Simulation summary

At the PET-MAD-S 1.6 (machine-learned potential) level, Na2Ni2CS (P4mm) (remark: doubtful: it relaxed to a cell whose proportions differ from the given one's by over 8%) shows a cell volume V (6 atoms) of 108.6 Å³. At the PBE+D3(BJ) level, ordered FeS0.25Te0.75 (No. 99) shows a cell volume V (8 atoms) of 155.2 Å³. According to r2SCAN, Hf2Ru5Ga2 (P3m1) has a cell volume V (9 atoms) of 135.2 Å³. At the r2SCAN level, La6FePb2 (No. 225) shows a cell volume V (36 atoms) of 1137 Å³. According to r2SCAN, Y2AuSi2 (No. 127) has a cell volume V (Z = 2) of 203.2 Å³. At the LDA level, CsLiZrF6 (No. 149) shows a cell volume V (Z = 1) of 153.3 Å³. At the EAM (force field) level, ZrFePt4 (No. 216) shows a cell volume V of 379.4 Å³ and a number of atoms in the cell of 24. According to PBEsol, Au2Si (No. 36) has a cell volume V (Z = 4) of 214.9 Å³.